1. MgCdZn2Te4 [I-42m], Te vacancy: r2SCAN+rVV10 with HSE06 band edges E_ZPL (electron capture, initial charge +2) 1.15 eV, classical ΔEb for nonradiative electron capture at charge +2 0.01 eV
2. BaSi7N10 [Pc], Al on Si's site, site 2a at 0.11 0.38 0.36: r2SCAN with HSE06 band edges (remark: further charges may be stable) E_ZPL (electron capture, initial charge 0) 4.02 eV, Franck–Condon shift for electron capture at charge 0 0.89 eV, average vibrational quantum for electron capture by a centre of charge 0 76 meV, classical ΔEb for nonradiative electron capture at charge 0 2.75 eV, PL band maximum ħω_max for radiative capture of a CBM electron in charge state 0 3.13 eV, free-to-bound emission linewidth at room temperature (electron capture in charge state 0) 0.65 eV
3. orthorhombic cordierite Mg2Al4Si5O18, Al(Si), on the 4a site, fractional coordinates 0, 0, 0.25: r2SCAN with HSE06 band edges (remark: further charges may be stable) E_ZPL (electron capture, initial charge 0) 4.45 eV, Franck–Condon shift for electron capture at charge 0 1.42 eV, average vibrational quantum for electron capture by a centre of charge 0 79 meV, Huang–Rhys factor (lower bound) for electron capture in the 0 charge state 17.9, classical ΔEb for nonradiative electron capture at charge 0 1.63 eV, PL band maximum ħω_max for radiative capture of a CBM electron in charge state 0 3.04 eV
4. InAlN2 [I-42d, no. 122], V(Al): r2SCAN with HSE06 band edges E_ZPL (electron capture, initial charge +2) 1.32 eV, Franck–Condon shift for electron capture at charge +2 1.07 eV, average vibrational quantum for electron capture by a centre of charge +2 46 meV, Huang–Rhys factor (lower bound) for electron capture in the +2 charge state 23.1, classical ΔEb for nonradiative electron capture at charge +2 0.01 eV
5. MgZnSe2 [Pmn21, no. 31], Se(i): r2SCAN+rVV10 with HSE06 band edges zero-phonon line energy E_ZPL for capture of a hole by the defect with charge -2 2.46 eV, structural relaxation energy after a defect of charge -2 captures a hole 0.76 eV, average phonon energy for hole capture in charge state -2 18 meV, classical activation barrier to radiationless hole capture at a centre of charge -2 0.96 eV, photoluminescence peak energy for radiative recombination of a valence-band hole with the defect in charge state -2 1.70 eV, FWHM at room temperature of the luminescence from hole capture by a centre of charge -2 0.48 eV
6. Ba3P6O6N8 [P-3], C on O's site: r2SCAN with HSE06 band edges (remark: further charges may be stable) E_ZPL (electron capture, initial charge 0) 3.27 eV, Franck–Condon shift for electron capture at charge 0 0.90 eV, average vibrational quantum for electron capture by a centre of charge 0 78 meV, Huang–Rhys factor (lower bound) for electron capture in the 0 charge state 11.5, classical ΔEb for nonradiative electron capture at charge 0 1.58 eV, PL band maximum ħω_max for radiative capture of a CBM electron in charge state 0 2.38 eV
7. wurtzite AlN [P63mc], Ti on Al's site: r2SCAN with HSE06 band edges zero-phonon line energy E_ZPL for capture of a hole by the defect with charge 0 3.90 eV, structural relaxation energy after a defect of charge 0 captures a hole 0.80 eV, average phonon energy for hole capture in charge state 0 84 meV, lower limit on the Huang–Rhys factor for hole capture by a center of charge 0 9.6, classical activation barrier to radiationless hole capture at a centre of charge 0 2.98 eV, photoluminescence peak energy for radiative recombination of a valence-band hole with the defect in charge state 0 3.10 eV
8. Lu2Si2O7 [C2/m, no. 12], Zr(Lu): r2SCAN with HSE06 band edges zero-phonon line energy E_ZPL for capture of a hole by the defect with charge 0 5.25 eV, structural relaxation energy after a defect of charge 0 captures a hole 1.10 eV, average phonon energy for hole capture in charge state 0 78 meV, lower limit on the Huang–Rhys factor for hole capture by a center of charge 0 14.0, classical activation barrier to radiationless hole capture at a centre of charge 0 3.94 eV, photoluminescence peak energy for radiative recombination of a valence-band hole with the defect in charge state 0 4.16 eV
9. ZnGa2GeN4 [I-42m], Ga vacancy: r2SCAN with HSE06 band edges zero-phonon line energy E_ZPL for capture of a hole by the defect with charge -1 1.55 eV, structural relaxation energy after a defect of charge -1 captures a hole 0.30 eV, average phonon energy for hole capture in charge state -1 60 meV, lower limit on the Huang–Rhys factor for hole capture by a center of charge -1 5.0, classical activation barrier to radiationless hole capture at a centre of charge -1 1.31 eV, photoluminescence peak energy for radiative recombination of a valence-band hole with the defect in charge state -1 1.25 eV
10. BaAgP3O9 [P212121, no. 19], N(O), on the 4a site, fractional coordinates 0.08, 0.4, 0.77: r2SCAN with HSE06 band edges (remark: further charges may be stable) E_ZPL (electron capture, initial charge 0) 3.07 eV, Franck–Condon shift for electron capture at charge 0 1.33 eV, average vibrational quantum for electron capture by a centre of charge 0 68 meV, classical ΔEb for nonradiative electron capture at charge 0 0.57 eV, PL band maximum ħω_max for radiative capture of a CBM electron in charge state 0 1.74 eV, free-to-bound emission linewidth at room temperature (electron capture in charge state 0) 0.76 eV
11. Sr2In2O5 [C2/m], Sr vacancy: r2SCAN with HSE06 band edges (remark: further charges may be stable) E_ZPL (electron capture, initial charge -1) 1.78 eV, Franck–Condon shift for electron capture at charge -1 0.94 eV, average vibrational quantum for electron capture by a centre of charge -1 45 meV, Huang–Rhys factor (lower bound) for electron capture in the -1 charge state 21.0, classical ΔEb for nonradiative electron capture at charge -1 0.18 eV, PL band maximum ħω_max for radiative capture of a CBM electron in charge state -1 0.83 eV
12. BaSr2AlO4F [I4/mcm, no. 140], V(Sr): r2SCAN with HSE06 band edges (remark: further charges may be stable) E_ZPL (electron capture, initial charge -1) 4.49 eV, Franck–Condon shift for electron capture at charge -1 1.28 eV, average vibrational quantum for electron capture by a centre of charge -1 56 meV, Huang–Rhys factor (lower bound) for electron capture in the -1 charge state 22.9, classical ΔEb for nonradiative electron capture at charge -1 2.00 eV, PL band maximum ħω_max for radiative capture of a CBM electron in charge state -1 3.21 eV
13. HfZrO4 [P21, no. 4], Ce(Zr): HSE06 zero-phonon line energy E_ZPL for capture of a hole by the defect with charge -1 3.37 eV, structural relaxation energy after a defect of charge -1 captures a hole 1.00 eV, average phonon energy for hole capture in charge state -1 74 meV, lower limit on the Huang–Rhys factor for hole capture by a center of charge -1 13.5, classical activation barrier to radiationless hole capture at a centre of charge -1 1.41 eV, photoluminescence peak energy for radiative recombination of a valence-band hole with the defect in charge state -1 2.37 eV
14. YScO3 [Ibca, no. 73], N(O), frac. coords [0.12, 0.11, 0.16], Wyckoff symbol 16f: r2SCAN with HSE06 band edges E_ZPL (electron capture, initial charge 0) 3.20 eV, Franck–Condon shift for electron capture at charge 0 1.15 eV, average vibrational quantum for electron capture by a centre of charge 0 56 meV, Huang–Rhys factor (lower bound) for electron capture in the 0 charge state 20.5, PL band maximum ħω_max for radiative capture of a CBM electron in charge state 0 2.05 eV
15. 3C-SiC [F-43m], F on C's site: DD-RSH-CAM (remark: further charges may be stable) E_ZPL (electron capture, initial charge +3) 1.31 eV, Franck–Condon shift for electron capture at charge +3 0.23 eV, average vibrational quantum for electron capture by a centre of charge +3 46 meV, Huang–Rhys factor (lower bound) for electron capture in the +3 charge state 5.1, classical ΔEb for nonradiative electron capture at charge +3 1.24 eV, PL band maximum ħω_max for radiative capture of a CBM electron in charge state +3 1.08 eV
16. beta-GaSe [P63/mmc], Br on Se's site: r2SCAN+rVV10 with HSE06 band edges zero-phonon line energy E_ZPL for capture of a hole by the defect with charge 0 1.24 eV, structural relaxation energy after a defect of charge 0 captures a hole 0.69 eV, average phonon energy for hole capture in charge state 0 15 meV, lower limit on the Huang–Rhys factor for hole capture by a center of charge 0 45.6, classical activation barrier to radiationless hole capture at a centre of charge 0 0.11 eV, photoluminescence peak energy for radiative recombination of a valence-band hole with the defect in charge state 0 0.55 eV